Simulation summary

When a sheet of BiSb3S3Te3 [Pm] (2 layers) is calculated with HSE06+D3, the cleavage energy E_cl is 0.22 J m-2.